Computed values

With r²SCAN, we obtain for HfCuAu (space group P4/mmm) a computed band gap of 0.00 eV.
With optB88-vdW, we obtain for ordered In$_{0.8}$Ga$_{0.2}$Sb (space group #44) a computed band gap of 0.00 eV. In experiments on In0.8Ga0.2Sb (alloy, F-43m), the band gap is 0.23 eV (polycrystal, 300 K, electrical and optical).
With HSE, we obtain for KB$_3$SeO$_7$ (space group #14) a computed band gap of 6.03 eV.
With r²SCAN, we obtain for TiMnSi (space group #62) a computed band gap of 0.00 eV.
Calculations on K$_4$RuO$_4$ (space group #87) with r²SCAN yield a computed band gap of 0.84 eV.
With HSE, we obtain for Ba$_2$NbOS$_3$ (space group #71) a computed band gap of 0.29 eV.
Calculations on AgPt$_4$Zn$_3$ (space group #139) with SCAN yield a computed band gap of 0.00 eV.
Calculations on CuSiF$_6$·4H$_2$O (space group #14) with HSE yield a computed band gap of 5.11 eV.
With HSE, we obtain for BaMgAg$_2$V$_2$O$_8$ (space group #147) ([0001] axis strained uniaxially by -0.8%) a computed band gap of 4.40 eV.
Calculations on C$_{17}$H$_{16}$ClN$_3$O$_2$ (space group #2) with HSE yield a computed band gap of 2.83 eV.
With GGA-PBEsol, we obtain for Y3ZnAl2 (space group P4/mmm) a computed band gap of 0.00 eV.
With HSE, we obtain for TmYCr$_2$O$_8$ (space group #22) (remark: 4f levels left out) a computed band gap of 1.94 eV.